{"compound": "LaAu2O4", "space_group": "C2/c", "method": "r²SCAN", "vib. entropy (50 K) [J/(mol K)]": 19.6, "vib. entropy (100 K) [J/(mol K)]": 58.1, "vib. entropy (200 K) [J/(mol K)]": 126.0, "vib. entropy (298 K) [J/(mol K)]": 179.9, "vib. entropy (600 K) [J/(mol K)]": 289.8, "vib. entropy (1000 K) [J/(mol K)]": 375.9}
{"compound": "CuInF6", "space_group": "R-3", "method": "r²SCAN", "vib. entropy (50 K) [J/(mol K)]": 13.6, "vib. entropy (100 K) [J/(mol K)]": 49.6, "vib. entropy (200 K) [J/(mol K)]": 124.8, "vib. entropy (298 K) [J/(mol K)]": 186.4, "vib. entropy (600 K) [J/(mol K)]": 312.0, "vib. entropy (1000 K) [J/(mol K)]": 410.4}
{"compound": "tetragonal Mo3B2", "space_group": "#127", "method": "r²SCAN", "vib. entropy (50 K) [J/(mol K)]": 3.5, "vib. entropy (100 K) [J/(mol K)]": 21.0, "vib. entropy (200 K) [J/(mol K)]": 63.0, "vib. entropy (298 K) [J/(mol K)]": 99.0, "vib. entropy (600 K) [J/(mol K)]": 175.5, "vib. entropy (1000 K) [J/(mol K)]": 236.5}
{"compound": "MoCrIr6", "space_group": "P4/mmm", "method": "PBEsol+DMFT", "electronic specific-heat coefficient γ [mJ/(mol K²)]": 44.008}
{"compound": "cubic La6Ni6P17", "space_group": "#217", "method": "r²SCAN", "hull distance [meV per atom]": 0.0, "cohesive energy E_c [eV/atom]": 4.80, "total DOS at the Fermi energy [per eV per atom]": 0.21, "band-structure Sommerfeld coefficient γ_band [mJ/(mol K²)]": 14.8, "ρ_calc [g cm⁻³]": 5.37, "observed": "Sommerfeld coefficient = 45 mJ/(mol K²) (polycrystal, adiabatic calorimetry)"}
{"compound": "tetragonal Sr3Au2In", "space_group": "#123", "method": "r²SCAN", "hull distance [meV per atom]": 54, "cohesive energy E_c [eV/atom]": 3.12, "total DOS at the Fermi energy [per eV per atom]": 0.57, "band-structure Sommerfeld coefficient γ_band [mJ/(mol K²)]": 8.10, "ρ_calc [g cm⁻³]": 7.25, "energy of formation including the spin-orbit interaction [eV/atom]": -0.676}
{"compound": "Mg4Cu4Sn3Sb", "space_group": "P-43m", "method": "PET-OMAD-S (machine-learned potential)", "average linear thermal expansion coefficient at room temperature [10⁻⁶/K]": 17.35, "Gruneisen gamma at room temperature": 1.772, "C_p at room temperature [J/(mol K)]": 291.7, "third-law entropy at 298.15 K [J/(mol K)]": 414.2}
{"compound": "tetragonal Co2PtNi2 (110) surface", "space_group": "#139", "system": "3.6 Å thin film", "method": "PBEsol+DMFT", "electronic specific-heat coefficient γ [mJ/(mol K²)]": 217.05}
{"compound": "Sm2Ru3Sn5", "space_group": "I-43m", "method": "r²SCAN", "hull distance [meV per atom]": 7, "total DOS at the Fermi energy [per eV per atom]": 0.79, "band-structure Sommerfeld coefficient γ_band [mJ/(mol K²)]": 18.6, "ρ_calc [g cm⁻³]": 9.27, "total magnetization excluding 4f moments [μB per formula unit]": 0.38, "energy of formation including the spin-orbit interaction [eV/atom]": -0.487}
{"compound": "TiMnRhSi", "space_group": "F-43m", "method": "r²SCAN", "constant-volume heat capacity (Cv, 50 K) [J/(mol K)]": 8.0, "constant-volume heat capacity (Cv, 100 K) [J/(mol K)]": 38.0, "constant-volume heat capacity (Cv, 200 K) [J/(mol K)]": 74.8, "constant-volume heat capacity (Cv, 298 K) [J/(mol K)]": 87.2, "constant-volume heat capacity (Cv, 600 K) [J/(mol K)]": 96.4, "constant-volume heat capacity (Cv, 1000 K) [J/(mol K)]": 98.4}
{"compound": "cubic Ta7Co", "space_group": "#229", "method": "PBEsol+DMFT", "electronic specific-heat coefficient γ [mJ/(mol K²)]": 23.144}
{"compound": "Ta4W3Pt", "space_group": "Pmmm", "method": "r²SCAN", "hull distance [meV per atom]": 50, "cohesive energy E_c [eV/atom]": 7.91, "total DOS at the Fermi energy [per eV per atom]": 0.56, "band-structure Sommerfeld coefficient γ_band [mJ/(mol K²)]": 10.64, "ρ_calc [g cm⁻³]": 18.22, "energy of formation including the spin-orbit interaction [eV/atom]": -0.233}
{"compound": "orthorhombic LaRhAg", "space_group": "#51", "method": "r²SCAN", "hull distance [meV per atom]": 93, "cohesive energy E_c [eV/atom]": 4.54, "total DOS at the Fermi energy [per eV per atom]": 0.56, "band-structure Sommerfeld coefficient γ_band [mJ/(mol K²)]": 3.93, "ρ_calc [g cm⁻³]": 8.21}
{"compound": "Cu3In", "space_group": "Pm-3m", "method": "r²SCAN", "lowest Γ-point phonon frequency excluding acoustic modes (imaginary reported as negative) [cm⁻¹]": 110.5, "average linear thermal expansion coefficient at room temperature [10⁻⁶/K]": 18.64, "Gruneisen gamma at room temperature": 2.502, "C_p at room temperature [J/(mol K)]": 100.88, "third-law entropy at 298.15 K [J/(mol K)]": 152.92}
{"compound": "tetragonal TaNbSi2As2", "space_group": "#99", "method": "r²SCAN", "hull distance [meV per atom]": 0.0, "cohesive energy E_c [eV/atom]": 5.51, "total DOS at the Fermi energy [per eV per atom]": 0.22, "band-structure Sommerfeld coefficient γ_band [mJ/(mol K²)]": 3.06, "ρ_calc [g cm⁻³]": 8.23, "energy of formation including the spin-orbit interaction [eV/atom]": -0.595}
{"compound": "trigonal Nb2CuCS2", "space_group": "#156", "method": "PBEsol+DMFT", "electronic specific-heat coefficient γ [mJ/(mol K²)]": 3.984}
{"compound": "monoclinic Zn4PF5", "space_group": "#3", "method": "PET-MAD, harmonic, at constant volume, on a structure that the potential relaxed and DFT didn't", "lattice specific heat C_v at 298 K (harmonic phonons, ML potential) [J/(mol K)]": 219}
{"compound": "Cu2PtNi", "space_group": "Pmmm", "system": "on the lattice of Ru2PtNi", "method": "PBEsol+DMFT", "electronic specific-heat coefficient γ [mJ/(mol K²)]": 15.632}
{"compound": "Ni2ZrSb", "space_group": "P63/mmc", "method": "r²SCAN", "hull distance [meV per atom]": 30, "cohesive energy E_c [eV/atom]": 4.97, "total DOS at the Fermi energy [per eV per atom]": 0.71, "band-structure Sommerfeld coefficient γ_band [mJ/(mol K²)]": 6.68, "ρ_calc [g cm⁻³]": 8.68, "energy of formation including the spin-orbit interaction [eV/atom]": -0.584}
{"compound": "orthorhombic HfZrNi4Si4", "space_group": "#67", "system": "periodic 2/2 multilayer", "method": "PBEsol+DMFT", "electronic specific-heat coefficient γ [mJ/(mol K²)]": 12.38}
{"compound": "amorphous Ca3AlGa", "method": "r²SCAN", "remark": "a learned potential made the glass", "D(E_F) [per eV per atom]": 0.59, "Sommerfeld parameter γ without mass enhancement [×10⁻⁴ k_B/K per atom]": 1.7}
{"compound": "hexagonal Ti3Cu2In3", "space_group": "#189", "method": "r²SCAN", "hull distance [meV per atom]": 42, "cohesive energy E_c [eV/atom]": 3.82, "total DOS at the Fermi energy [per eV per atom]": 0.60, "band-structure Sommerfeld coefficient γ_band [mJ/(mol K²)]": 11.20, "ρ_calc [g cm⁻³]": 7.41}
{"compound": "Cu3Sn with gallium occupying 4 out of 10 tin sites", "method": "r²SCAN", "relative volume of formation [%]": -9.17, "formation energy [eV/atom]": -0.0389, "formation energy relative to competing phases [eV/atom]": 0.015}
{"compound": "hexagonal Pu3Cl3F5", "space_group": "#189", "method": "r2SCAN+U", "hull distance [meV per atom]": 98, "total DOS at the Fermi energy [per eV per atom]": 0.86, "band-structure Sommerfeld coefficient γ_band [mJ/(mol K²)]": 22.2, "ρ_calc [g cm⁻³]": 5.98, "DOS at E_F with SOC [per eV per atom]": 0.85}